triclinic Mg-In-Ga compound Mg₄In₅Ga (P-1) by r2SCAN -> density of states within about 0.2 eV of the Fermi level 0.343 states/eV per atom
tetragonal Y-Zr-Ga compound YZrGa (I4/mmm) by r2SCAN -> states at the Fermi level 0.81 per eV per atom
Zn5S3F4 (P21212) by HSE06 -> calculated least direct gap 2.85 eV
monoclinic Na₃Nd₂ErTe₆ (sodium neodymium erbium telluride) (C2/m) by r²SCAN+rVV10 (remark: 4f levels left out) -> energy above hull 3 meV/atom, density 5.57 g/cm³, formation energy with spin-orbit coupling -1.553 eV/atom